DFT results

Pu$_3$Rb$_5$O$_{12}$ (space group P$\bar{6}$2m, hexagonal) / r²SCAN / unit-cell volume 376.6 Å³ / number of atoms in the cell 20
V2OSe2 (space group I4/mmm) / r²SCAN / unit-cell volume 192.1 Å³ / number of formula units Z 2
ZrB12 (space group Fm-3m) / PBE / unit-cell volume 405.1 Å³ / number of atoms in the cell 52
Hg$_2$MgS$_3$ (space group P3m1, trigonal) / PET-OMat-S (machine-learned potential) / unit-cell volume (6 atoms) 153.7 Å³
Al$_2$GaNP$_2$ (space group I$\bar{4}$m2, tetragonal) / PBE / unit-cell volume (12 atoms) 200.9 Å³
Cs$_2$HfI$_6$ (cesium hafnium iodide) (space group P$\bar{3}$m1, trigonal) / r²SCAN / unit-cell volume (9 atoms) 410.9 Å³
SnZrO$_4$ (space group I$\bar{4}$m2, tetragonal) / PET-OMat-S+D3(BJ) (machine-learned potential) / unit-cell volume (Z = 2) 171.6 Å³
Mg$_2$Sb$_2$S$_4$BrCl (space group Cm, monoclinic) / B3LYP+SOC / unit-cell volume (20 atoms) 511.8 Å³
Rh$_7$Ta$_4$Hf$_2$Sb$_6$As (space group P1, triclinic) / r²SCAN / unit-cell volume (Z = 1) 406.0 Å³ / volume per atom 20.30 Å³
cubic gallium arsenide / AM05 / unit-cell volume 186.0 Å³ / number of atoms in the cell 8
HgPb$_3$S$_3$Te (space group Pmm2, orthorhombic) / HSE06 / unit-cell volume 229.8 Å³ / number of formula units Z 1 / volume per atom 28.73 Å³
C$_9$H$_{16}$O$_5$Si$_2$ (space group C2/c, monoclinic) / r2SCAN+rVV10 / unit-cell volume (Z = 4) 1093 Å³ / volume per atom 8.540 Å³
Al$_5$Ir$_6$Sc (space group Immm, orthorhombic) / r²SCAN / unit-cell volume 333.6 Å³ / number of formula units Z 2
Ba3O (space group R-3) / r²SCAN / unit-cell volume (hexagonal axes) 983.8 Å³ / number of formula units Z 6
ZrSbSe$_4$ (space group C2/m, monoclinic) / r2SCAN+rVV10 / unit-cell volume (Z = 2) 321.4 Å³
ThY$_3$N$_4$ (space group R$\bar{3}$m, rhombohedral) / r2SCAN+rVV10 / unit-cell volume (hexagonal axes, 24 atoms) 366.0 Å³ / volume per atom 15.25 Å³
RuO4 (space group I-42m) / r2SCAN+D3(BJ) / unit-cell volume (10 atoms) 148.2 Å³
WReS2Te2 (space group P-6m2) / PBE+D3(BJ) / unit-cell volume (6 atoms) 124.9 Å³
C54 NbSi2 (space group Fddd) / PET-MAD-S 1.6 (machine-learned potential) / unit-cell volume (Z = 8) 348.0 Å³
Ti$_2$Sr$_2$Sb$_2$OF$_2$ (space group I4/mmm, tetragonal) / r²SCAN / unit-cell volume (Z = 2) 355.7 Å³
ZnMg$_4$O$_5$ (space group Immm, orthorhombic) / rigid-ion Morse (force field) / unit-cell volume 188.6 Å³ / number of atoms in the cell 20 / volume per atom 9.432 Å³
PtRu$_2$Nb (space group P4/mmm, tetragonal) / PBEsol / unit-cell volume (Z = 1) 58.10 Å³
MoWSnS$_6$ (space group Cm, monoclinic) / SCAN+rVV10 / unit-cell volume 355.0 Å³ / number of formula units Z 2
Cu$_7$Rh (space group P$\bar{6}$m2, hexagonal) / GFN1-xTB (tight binding) / unit-cell volume 120.7 Å³ / number of atoms in the cell 8 / volume per atom 15.08 Å³
Mn$_2$Ti$_4$Ge$_5$ (space group Ibam, orthorhombic) / r²SCAN / unit-cell volume (Z = 4) 664.8 Å³ / volume per atom 15.11 Å³
V$_3$MoO$_8$ (space group C2/m, monoclinic) / SevenNet-l3i5 (machine-learned potential) / unit-cell volume (Z = 2) 260.7 Å³ / volume per atom 10.86 Å³
CsRbH2 (space group P4/mmm) / PBEsol / unit-cell volume (4 atoms) 95.26 Å³
YScN2 (space group P4/mmm) / PBE / unit-cell volume 52.96 Å³ / number of formula units Z 1
Ag$_4$Sc$_3$Mg (space group Im$\bar{3}$m, cubic) / PET-MAD-S 1.6 (machine-learned potential) / unit-cell volume (Z = 2) 315.7 Å³ / volume per atom 19.73 Å³
InScYN$_3$ (space group Cm, monoclinic) / PET-OMat-S (machine-learned potential) / unit-cell volume 315.0 Å³ / number of atoms in the cell 24
FeSbTe (space group P21/c) / r²SCAN / unit-cell volume (12 atoms) 244.1 Å³
AlCr$_7$ (space group I4/mmm, tetragonal) / PBEsol / unit-cell volume 183.5 Å³ / number of atoms in the cell 16